DFT results

HfReSe2Te2 (P-6m2) / LDA / lowest zone-center optical phonon frequency (negative if imaginary) 24.18 cm-1
TiPdAg (I4mm) / r2SCAN / hyperbolic window width 0.00 eV / mean imaginary part of the interband dielectric function from 800 to 2500 nm 25
SrZn2InGa (Imm2) / PBEsol (remark: without LO-TO splitting) / highest optical phonon frequency at Γ 210 cm-1
CuAgCd10 (P4/mmm), 2 + 2 superlattice / EV93 / electronic density of states near the Fermi level (within about 0.4 eV) 0.352 states/eV per atom
Ba0.5Ca0.5Sn0.75Ge0.25O3/LaAl0.75Y0.25O3 on Ba0.5Ca0.5Sn0.75Ge0.25O3(001) / a dielectric-dependent hybrid + SOC / VBM of Ba0.5Ca0.5Sn0.75Ge0.25O3 relative to LaAl0.75Y0.25O3 -0.629 eV / calculated E_g(Ba0.5Ca0.5Sn0.75Ge0.25O3) 3.765 eV / calculated E_g(LaAl0.75Y0.25O3) 6.397 eV
Mo6Fe7 (R-3m) / r2SCAN / E_form 0.13 eV atom⁻¹
GdYO2 (P63/mmc) / r2SCAN (remark: with most of the surface rearranged) / elongation of the Wulff shape 1.43 / flatness of the Wulff construction 1 / surface energy weighted by Wulff facet area fractions 0.902 J/m^2 / E_f of a 5 nm nanoparticle -2.963 eV atom⁻¹ / Wulff shape sphericity Ψ 0.93
Bi2MnSnO6 (R3) / r2SCAN+U shifted to the HSE06 gap / threshold energy for direct absorption of 1 per micrometer 3.63 eV / calculated excess of the optical onset over the energy gap 0.32 eV / threshold energy for direct absorption of 10 per micrometer 3.96 eV / α at 589 nm (direct transitions only) 0.00 per μm / maximum theoretical PV efficiency for a 0.5-micrometer-thick absorber (direct absorption only) 0.9 %
ordered Hg0.5Cd0.5Te (I-42d), n-type carriers / HSE06 + SOC / 600 K Seebeck coefficient when doped to 1e+18 carriers per cubic centimeter -215 μV/K / 600 K Seebeck coefficient when doped to 1e+19 carriers per cubic centimeter -84 μV/K
CuAuZn4 (C2/m) / r2SCAN / bulk resistivity times mean free path along the axis where the product is largest 9.92 ×10⁻¹⁶ Ω m²
Ca2MgO3 (Immm), holes / HSE06 + SOC / 300 K Seebeck coefficient when doped to 1e+18 carriers per cubic centimeter 580 μV/K / 300 K Seebeck coefficient when doped to 1e+19 carriers per cubic centimeter 384 μV/K / 300 K Seebeck coefficient when doped to 1e+20 carriers per cubic centimeter 211 μV/K / 300 K Seebeck coefficient when doped to 1e+21 carriers per cubic centimeter 95 μV/K
TbCoC (P42/mmc) / r2SCAN / average Bader volume per Tb atom 15.9 Å³ / average Bader volume per Co atom 16.8 Å³ / average Bader volume per C atom 13.4 Å³
Sn3As2Te6 (R-3m) / r2SCAN+rVV10 / elastic stiffness C11 86.5 GPa / elastic stiffness C12 24.7 GPa / elastic stiffness C13 28.6 GPa / elastic stiffness C33 47.3 GPa / elastic stiffness C44 40.6 GPa / elastic stiffness C14 -18.1 GPa
Fe2NiPd (Cmmm) / r2SCAN / lowest zone-center optical phonon frequency (negative if imaginary) 115.7 cm-1
Cs2NaTlF6 (Fm-3m), O substituting for F, 4.17% O / r2SCAN50 / calculated energy of the lowest unoccupied state relative to the highest occupied state 8.238 eV / cell spin magnetic moment 1 Bohr magnetons / largest on-site spin moment 0.796 Bohr magnetons
CaVF5 (P21/c) / r2SCAN+U / magnetic moment per atom 0.00 μ_B/atom